First-principles data

mBEEF gives CrRu5Si4 (P4/mmm, no. 123) (remark: not the ground state; doubtful) a spin polarisation near the Fermi level of 54.66 %.